{"formula": "CsIn2Sn2Cl7", "sg": "Imm2, No. 44", "xc": "r2SCAN+rVV10", "cell volume V [Å³]": 788.4, "number of formula units Z": 2}